When rhombohedral Tl₂AuBr₃ (space group R3̄) is calculated with r2SCAN+rVV10, the net spin moment is 0.0 Bohr magnetons per atom. When monoclinic CuRhS₄ (space group P2₁/c) is calculated with DFT-r2SCAN, the net spin moment is 0.0 Bohr magnetons per atom. We ran r2SCAN+U on tetragonal K₂Mn₂HF₅ (space group P4/mmm) and found that its net spin moment is 0.0 Bohr magnetons per atom. When tetragonal Li₂PbSn₂ (space group P4/mmm) is calculated with DFT-r2SCAN, the net spin moment is 0.0 Bohr magnetons per atom. When tetragonal Cs₃NiO₄ (space group I4̄2m) is calculated with r2SCAN+rVV10, the net spin moment is 0.0 Bohr magnetons per atom. We ran DFT-PBEsol on tetragonal Mn₇Be₄Si₁₀ (space group I4/mmm) (remark: the magnetic order is undecided) and found that its net spin moment is 0.1 Bohr magnetons per atom. We ran r2SCAN+rVV10 on orthorhombic LuTeF (space group Cmcm) and found that its net spin moment is 0.0 Bohr magnetons per atom. We ran r2SCAN+rVV10 on orthorhombic PrO(NO₃) (space group Pcca) (remark: 4f moments left out) and found that its net spin moment is 0.0 Bohr magnetons per atom. When rhombohedral bismuth(III) oxide (Bi₂O₃) (space group R32) is calculated with DFT-r2SCAN, the net spin moment is 0.0 Bohr magnetons per atom. We ran r2SCAN+U on cubic vanadium(V) oxide (V₂O₅) (space group I2₁3) and found that its net spin moment is 0.0 Bohr magnetons per atom. We ran DFT-r2SCAN on tetragonal PaPtP (space group I4₁md) and found that its net spin moment is 0.0 Bohr magnetons per atom. When BaPdZn (space group P4/nmm) is calculated with DFT-r2SCAN, the net spin moment is 0.0 Bohr magnetons per atom. We ran r2SCAN+rVV10 on monoclinic MoO₂(SeO₃) (space group P2₁/m) and found that its net spin moment is 0.0 Bohr magnetons per atom. When monoclinic LiGe₂VO₆ (space group C2/c) is calculated with r2SCAN+U+rVV10, the net spin moment is 0.0 Bohr magnetons per atom. We ran DFT-r2SCAN on trigonal Na₂YTe₂Cl (space group P3̄m1) and found that its net spin moment is 0.0 Bohr magnetons per atom. When monoclinic NiW₂Cl₈ (space group C2/m) is calculated with r2SCAN+U+rVV10, the net spin moment is 0.0 Bohr magnetons per atom. When tetragonal magnesium fluorosilicate (MgSiF₆) (space group P4₂nm) is calculated with DFT-r2SCAN, the net spin moment is 0.0 Bohr magnetons per atom. We ran DFT-r2SCAN on orthorhombic Ca₂HgTe (space group Cmcm) and found that its net spin moment is 0.1 Bohr magnetons per atom. When orthorhombic UFeB₄ (space group Cmmm) is calculated with DFT-r2SCAN, the net spin moment is 0.0 Bohr magnetons per atom. We ran DFT-PBE on CsSbF6 (space group R-3) and found that its net spin moment is 0.0 Bohr magnetons per atom. We ran r2SCAN+rVV10 on tetragonal Be₅Se₄I₂ (space group P4̄m2) and found that its net spin moment is 0.0 Bohr magnetons per atom. We ran DFT-r2SCAN on tetragonal PrCo₂Ga₆ (space group P4/mmm) (remark: 4f moments left out) and found that its net spin moment is 0.2 Bohr magnetons per atom. We ran DFT-r2SCAN on NaRe2ON3 (space group Pm) and found that its net spin moment is 0.0 Bohr magnetons per atom. When orthorhombic ZrOsH₃ (space group Cmcm) is calculated with DFT-r2SCAN, the net spin moment is 0.0 Bohr magnetons per atom. When orthorhombic Cs₂TlTaS₄ (space group P2₁2₁2) is calculated with r2SCAN+rVV10, the net spin moment is 0.0 Bohr magnetons per atom. When triclinic Li₅Cr₉Mo₂O₁₉ (space group P1) is calculated with r2SCAN+U, the net spin moment is 0.0 Bohr magnetons per atom. We ran DFT-PBE on rhombohedral ZrNb₃O₆ (space group R3̄) and found that its net spin moment is 0.0 Bohr magnetons per atom. When trigonal BaMgSbH (space group P3m1) is calculated with DFT-r2SCAN, the net spin moment is 0.0 Bohr magnetons per atom. We ran DFT-r2SCAN on rhombohedral LaNi₃ (space group R3̄m) (remark: the magnetic order is undecided) and found that its net spin moment is 0.1 Bohr magnetons per atom. We ran r2SCAN+rVV10 on monoclinic Sr₂NbN₃ (space group C2/c) and found that its net spin moment is 0.0 Bohr magnetons per atom. We ran DFT-r2SCAN on Mn6SiBC2 (space group Amm2) and found that its net spin moment is 1.5 Bohr magnetons per atom. When orthorhombic TaNS (space group Pmmn) is calculated with r2SCAN+rVV10, the net spin moment is 0.0 Bohr magnetons per atom.